First-principles data

A neutral gold-on-copper antisite defect (next to 12 Cu) in AuCu7 in Fm-3m, #225 (32-atom cell, Cu-rich) was studied in SOGGA, where its E_f equals -0.4 eV.

Within r²SCAN+rVV10, a neutral Te vacancy in CuGaTeSe in Cc (Te-rich) is found to have an E_f of 2.6 eV.

A neutral vacancy on the oxygen sublattice in InWO4 in Cmmm, #65 (O-rich) was studied in r²SCAN+U, where its E_f equals 5.1 eV.

Within r2SCAN meta-GGA, a neutral vacancy on the tantalum sublattice in double perovskite Sr2AlTaO6 in Fm-3m, #225 (Ta-rich) is found to have an E_f of 17.5 eV.

A neutral vacancy on the oxygen sublattice in KCr(SO4)2 in P-3, #147 (site 2d at 1/3 2/3 0.11, O-rich) was studied in r²SCAN+U, where its E_f equals 2.9 eV.

Within r2SCAN meta-GGA, a neutral vacancy on the niobium sublattice in FeNbF6 in Fm-3m, #225 (32-atom cell, from the pure elements) (remark: doubtful: the run may have ended in a false, metastable or unconverged electronic or spin state) is found to have an E_f of 6.0 eV.

Within HSE06 hybrid DFT, a neutral zinc-on-zirconium antisite defect in ScZrZn2 in P4/mmm, #123 (32-atom cell, from the pure elements) (remark: doubtful: it includes the strain energy of another functional's geometry) is found to have an E_f of 0.5 eV.

A neutral vacancy on the iron sublattice in La2Fe2O3S2 in I4/mmm, #139 (Fe-rich) was studied in r2SCAN meta-GGA, where its E_f equals 0.1 eV.

A neutral H vacancy (site 1 of 2) in K4H3Cl in Cmmm (48-atom cell, from the pure elements) was studied in MACE-MPA-0 (machine-learned potential), where its E_f equals 1.3 eV.

A neutral Mg vacancy (next to 4 Ga and 8 Mg) in Mg5In2Ga in C2/m (32-atom cell, from the pure elements) was studied in DFT (PBEsol) (remark: doubtful), where its E_f equals 0.5 eV.

Within r2SCAN meta-GGA, a neutral Mg vacancy in Mg2InN in R-3m (28-atom cell, from the pure elements) is found to have an E_f of 3.1 eV.

Within DFT-LDA, a neutral vacancy on the phosphorus sublattice (next to 2 Al and 2 Ga) in GaAl2P2As in Cm, #8 (36-atom cell, from the pure elements) (remark: doubtful: it includes the strain energy of another functional's geometry) is found to have an E_f of 3.9 eV.

A neutral palladium self-interstitial in HfPd5Zn in P4/mmm, #123 (28-atom cell, from the pure elements) was studied in r2SCAN meta-GGA, where its E_f equals 0.0 eV.

A neutral barium-on-cadmium antisite defect in Ba2CdH6 in I4/mmm, #139 (36-atom cell, from the pure elements) was studied in DFT (PBEsol) (remark: doubtful), where its E_f equals 0.9 eV.

A neutral Zr vacancy in Hf3ZrO8 in P-1 (Zr-rich) was studied in r2SCAN meta-GGA, where its E_f equals 15.3 eV.

Within PET-OMAD-S (machine-learned potential), a neutral vacancy on the indium sublattice in BaAg2InSe4 in I-42m, #121 (32-atom cell, from the pure elements) is found to have an E_f of 3.5 eV.

Within r²SCAN+D3(BJ)-ATM, a neutral vacancy on the oxygen sublattice in La2Y4Sn3O2 in I4/mmm, #139 (33-atom cell, from the pure elements) is found to have an E_f of 7.0 eV.

A neutral vacancy on the antimony sublattice (site 2 of 5) in Ga6PSb5 in Pm, #6 (24-atom cell, from the pure elements) was studied in DFT-LDA (remark: doubtful: it includes the strain energy of another functional's geometry), where its E_f equals 2.8 eV.

A neutral vacancy on the nitrogen sublattice in Ti3TaN4 in Pm-3m, #221 (site 3d at 0.5 0 0, N-rich) was studied in r2SCAN meta-GGA, where its E_f equals 2.6 eV.

Within HSE06 hybrid DFT, a neutral indium self-interstitial in Rh3In4 in R-3m, #166 (28-atom cell, Rh-rich) (remark: doubtful: it includes the strain energy of another functional's geometry) is found to have an E_f of 1.6 eV.

Within DFT (PBEsol), a neutral vacancy on the cesium sublattice in CsKZnSn in Ama2, #40 (32-atom cell, from the pure elements) is found to have an E_f of 1.0 eV.

Within DFT (PBEsol), a neutral vacancy on the scandium sublattice (site 1 of 2) in ScAlN2 in R3m, #160 (32-atom cell, from the pure elements) (remark: doubtful) is found to have an E_f of 9.5 eV.

A neutral vacancy on the ruthenium sublattice (site 1 of 4) in Ru4IrNiAl4 in P4mm, #99 (40-atom cell, from the pure elements) was studied in MACE-MPA-0 (machine-learned potential), where its E_f equals 1.1 eV.

Within r2SCAN meta-GGA, a neutral vacancy on the scandium sublattice in Y3ScRh8 in R3m, #160 (Sc-rich) is found to have an E_f of 2.6 eV.